Computed values

r2SCAN+rVV10 with HSE06 band edges gives a substitutional barium impurity at the cesium site (BaCs) in ordered Cs0.4Rb0.6Br (#12) an E(1+/0) - E_VBM of 4.99 eV and an E_CBM - E(1+/0) of 0.21 eV.
r2SCAN+U gives Ba2FeReO6 (barium iron rhenium oxide) (#139) a Ba-5d N(EF) per eV per Ba atom of 0.061, a Fe-3d N(EF) per eV per Fe atom of 0.065, a Re-5d N(EF) per eV per Re atom of 1.48 and an O-2p N(EF) per eV per O atom of 0.17.
r2SCAN+rVV10 with HSE06 band edges predicts that a vacancy on the selenium sublattice (VSe) in La3YSe6 (lanthanum yttrium selenide) (#14) (4e Wyckoff site, (x, y, z) = (0.26, 0.68, 0.08)) has a zero-phonon line for hole capture in charge state +1 of 1.65 eV, an E_rel (h⁺ capture at q = +1) of 0.57 eV, an avg. phonon energy (h⁺ capture at q = +1) of 16 meV, a classical barrier for nonradiative hole capture in charge state +1 of 0.50 eV, an emission peak energy for radiative hole capture in charge state +1 of 1.08 eV and a photoluminescence linewidth at 300 K for recombination of a valence-band hole with the defect in charge state +1 of 0.41 eV.
r2SCAN gives spinel Sc2MgSe4 a crystal density of 4.09 g/cm3, an energy relative to competing phases of -6 meV atom⁻¹ and a cohesion energy of 4.67 eV/atom.
PBEsol gives HfZr2MoN4 (P3m1) a lowest optical phonon frequency at Γ (imaginary shown as negative) of -45.34 cm-1.
r2SCAN with HSE06's shift gives amorphous Ti49Nb30Si14W7 oxide (remark: a learned potential made the glass) a computed Tauc band gap of 4.075 eV and a refractive index (633 nm) of 2.160.
r2SCAN predicts that YZrPb (P4/nmm) has a product of resistivity and electron mean free path along the least favourable axis of 83.2 ×10⁻¹⁶ Ω m².
r2SCAN+U+rVV10 predicts that CsTi2Cl7 (P2/c) has an average partial charge on cesium by Bader partitioning of 0.89 e, an average partial charge on titanium by Bader partitioning of 1.91 e and an average partial charge on chlorine by Bader partitioning of -0.67 e.